First-principles data

Q: What does DFT (PBE) give for NaFeS2 (I-42d)?
A: The total spin moment is 0.00 μB per formula unit.

Q: What does r²SCAN+rVV10 give for LiMnF6 (R-3)?
A: The total spin moment per formula unit is 2.0 μB.

Q: What does DFT (r2SCAN) give for Mg2SnSiN4 (I-42m)?
A: The magnetic moment is 0.00 μB/formula unit.

Q: What does r²SCAN+U give for CsFeF3 (C2/c)?
A: The net magnetic moment is 1.33 μB/formula unit.

Task: estimate the r²SCAN+U result for Sr2CoTeO6 (P-1).
Answer: magnetic moment per formula unit 0.00 μB

Task: estimate the DFT (r2SCAN) result for LiHfPtAl (P6_3mc).
Answer: total magnetic moment 0.00 μB per formula unit

Q: What does r²SCAN+rVV10 give for TiH6C2P2O6 (P6_3)?
A: The M_tot is 0.00 μB per formula unit.

Task: estimate the DFT (r2SCAN) result for Fe2S3 (Imm2).
Answer: net moment 0.00 μB/formula unit

Task: estimate the DFT (r2SCAN) result for Lu5Si3 (P6_3/mcm).
Answer: magnetic moment 0.00 μB per formula unit

Task: estimate the r²SCAN+D4 result for HgV2O6 (C2/m).
Answer: magnetic moment 0.00 μB/formula unit

Q: What does DFT (r2SCAN) give for ilmenite-type LiAsO3 (R-3)?
A: The net moment is 0.00 μB/formula unit.

Q: What does r²SCAN+rVV10 give for Y3InTe6 (Cmc21)?
A: The total magnetic moment is 0.00 μB per formula unit.

Q: What does DFT (r2SCAN) give for CrMoO6 (P2_1/c)?
A: The M_tot is 0.00 μB per formula unit.

Task: estimate the DFT (r2SCAN) result for Mg5SnV12O36 (C2/m).
Answer: net magnetic moment 0.00 μB/formula unit

Q: What does HSE12s give for FeBi2SnO6 (P21/c) (remark: other calculations of this phase find no net moment)?
A: The magnetic moment per formula unit is 4.0 μB.

Task: estimate the r²SCAN+rVV10 result for NiIBr (I4/m).
Answer: magnetic moment 0.00 μB per formula unit

Q: What does r²SCAN+rVV10 give for LiCaSiPN4 (I-4)?
A: The magnetic moment per formula unit is 0.00 μB.

Task: estimate the r²SCAN+U result for CsRbWF6 (P-31c).
Answer: net magnetic moment 2.00 μB/formula unit

Q: What does DFT (PBE) give for Ni2RhCo (Fm-3m) (remark: another spin order may be lower)?
A: The total magnetic moment per formula unit is 3.72 μB.

Q: What does DFT (r2SCAN) give for Zr18Mo8B3 (C2/m)?
A: The total spin moment is 0.00 μB per formula unit.

Task: estimate the r²SCAN+rVV10 result for K2CeF6 (P-62m).
Answer: magnetic moment 0.00 μB per formula unit

Task: estimate the DFT (r2SCAN) result for batisite (Na2BaTi2Si4O14) (Ima2).
Answer: net moment per formula unit 0.00 μB

Q: What does DFT (r2SCAN) give for KBaPt3Au (R3m)?
A: The net magnetic moment is 0.00 μB per formula unit.

Task: estimate the DFT (PBE) result for Ca3BiCl3 (Pm-3m).
Answer: total spin moment 0.00 μB/formula unit

Task: estimate the DFT (r2SCAN) result for Er2Ni2I (R-3m) (remark: 4f moments left out).
Answer: magnetic moment 0.00 μB per formula unit

Task: estimate the DFT (PBE) result for V4CoSb2 (I4/mcm).
Answer: magnetic moment per formula unit 0.11 μB

Task: estimate the DFT (r2SCAN) result for Mn5PtGa2O12 (Immm) (remark: the magnetic order is undecided).
Answer: magnetic moment per formula unit 9.0 μB

Task: estimate the DFT (r2SCAN) result for LaY5Al3 (P-62m).
Answer: magnetic moment 1.9 μB per formula unit

Q: What does DFT (PBE) give for TaNCl2 (Imm2)?
A: The M_tot is 0.00 μB per formula unit.

Task: estimate the r²SCAN+D4 result for P2S2Br4 (P1).
Answer: net moment per formula unit 0.00 μB

Task: estimate the DFT (r2SCAN) result for CaRhF7 (P2_1).
Answer: net magnetic moment 0.00 μB per formula unit

Task: estimate the rMS-RPBEl result for CoNi2In (I-4m2) (remark: another spin order may be lower).
Answer: net moment per formula unit 2.36 μB